First-principles data

VTe$_4$O$_{12}$ [P1, No. 1] was studied in r2SCAN, where its bulk/shear modulus ratio equals 1.41, its P-wave velocity V$_P$ equals 4.57 km s⁻¹, its speed of sound (transverse waves) equals 2.76 km s⁻¹, its Debye sound velocity v$_D$ equals 3.05 km s⁻¹, its characteristic Debye temperature Θ equals 381 K and its minimum lattice thermal conductivity equals 0.99 W m-1 K-1. Within PBEsol, ZrPd2Si2 [I4/mmm] (remark: without LO-TO splitting) is found to have a highest optical phonon frequency at Γ of 531 1/cm. Within r2SCAN, KH [Fm-3m] is found to have a total (electronic + ionic) dielectric constant of 7.1. rhombohedral ThH2I2 [R-3m, no. 166] was studied in HSE06, where its calculated band gap E$_g$ equals 3.03 eV. Ge4Se3S [P-1] was studied in HSE06 + spin-orbit coupling, where its intrinsic Seebeck coefficient at 900 K equals -422 μV/K. The (Nb$_\text{Sn}$ + V$_\text{Sn}$) complex in rutile SnO$_2$ was studied in HSE06 (remark: the host may rearrange around Nb_Sn–v_Sn(0); Nb_Sn–v_Sn can rearrange into a lower defect), where its (2-/0) thermodynamic transition level above the valence band edge equals 1.91 eV and its (2-/0) thermodynamic transition level below the conduction band edge equals 0.93 eV. Within HSE06 + spin-orbit coupling, holes in Cu2InGaS4 [I-42m] is found to have a thermopower S with 1e+18 carriers/cm³ at 900 K of 739 μV/K, a thermopower S with 1e+19 carriers/cm³ at 900 K of 541 μV/K, a thermopower S with 1e+20 carriers/cm³ at 900 K of 345 μV/K and a thermopower S with 1e+21 carriers/cm³ at 900 K of 165 μV/K. Within r²SCAN+U+rVV10 shifted to the HSE06 gap, Np$_2$VCl$_8$ [C2/m, No. 12] is found to have a n (λ = 589 nm, E at 30° to c) of 1.87, a RI at 589 nm (vibration direction 35° from a) of 1.94 and a refractive index along the b axis at 589 nm of 2.06. Sc$_2$V$_9$O$_{12}$ [P-3m1, No. 164] was studied in r²SCAN+U, where its cell volume per atom equals 10.6 A^3/atom. La$_6$PdGa$_3$ [Pnnm, No. 58] was studied in r2SCAN, where its 4s orbital population per Ga atom (occupied states) equals 1.2, its normalized first moment of the occupied Ga 4s projected density of states about E$_F$ equals -5.63 eV, its 4p orbital population per Ga atom (occupied states) equals 2.1 and its normalized first moment of the occupied Ga 4p projected density of states about E$_F$ equals -1.12 eV. Within r²SCAN+rVV10, amorphous 80.2HfO$_2$–19.8Sc$_2$O$_3$ (mol%) (remark: a learned potential made the glass; this method failed its lab check; its conductivities tend to be low) is found to have a 100 K thermal conductivity by the Allen-Feldman (AF) method of 0.408 W m-1 K-1, a 150 K thermal conductivity by the Allen-Feldman (AF) method of 0.582 W m-1 K-1, a 200 K thermal conductivity by the Allen-Feldman (AF) method of 0.713 W m-1 K-1, a 250 K thermal conductivity by the Allen-Feldman (AF) method of 0.807 W m-1 K-1, a 400 K thermal conductivity by the Allen-Feldman (AF) method of 0.956 W m-1 K-1 and a 500 K thermal conductivity by the Allen-Feldman (AF) method of 1.00 W m-1 K-1. Within r²SCAN+U shifted to the HSE06 gap, Cs$_2$TlVOF$_5$ [I4mm, No. 107] is found to have a n$_∞$ of 1.67, an ε$_{inf}$ of 2.80, an index of refraction at 589 nm of 1.70, a birefringence in the long-wavelength limit of 0.126, a birefringence at 589 nm of 0.137 and a ν$_d$ of 45. Within diffusion Monte Carlo on cohesion (with LDA's fixed nodes, against r²SCAN+rVV10), RbNaZrS$_3$ [C2/c, No. 15] is found to have a change in cohesive energy on going from DFT to diffusion QMC of -0.13 eV atom⁻¹. Within r2SCAN, La$_5$Rh$_2$Sn [I4/mcm, No. 140] is found to have a principal component of the electric field gradient at the rhodium site of -2.80 ×10²¹ V/m², a Rh-site field-gradient asymmetry parameter of 0.84, a principal component of the electric field gradient at the tin site of -3.41 ×10²¹ V/m² and a Sn-site field-gradient asymmetry parameter of 0.00. Within LDA, rock-salt TiC [Fm-3m, No. 225] (under uniaxial strain of +0.5% in the [110] direction) is found to have a softest optical mode frequency at q = 0 (negative if unstable) of 544.6 1/cm. Y$_4$C$_7$ [P2$_1$/c, No. 14] was studied in r2SCAN, where its elastic stiffness constant C$_{11}$ equals 208 GPa, its elastic stiffness constant C$_{12}$ equals 62.1 GPa, its elastic stiffness constant C$_{13}$ equals 72.2 GPa, its elastic stiffness constant C$_{22}$ equals 202 GPa, its elastic stiffness constant C$_{23}$ equals 75.4 GPa and its elastic stiffness constant C$_{33}$ equals 237 GPa.